Computed values

## Al6AgNi (space group P-6m2)
PET-OMat-S (machine-learned potential) results
unit cell volume: 131.3 Å³
number of atoms in the cell: 8

## Ga2WTi3 (space group P4/mmm)
r²SCAN results
volume of the unit cell: 94.68 Å³
number of formula units Z: 1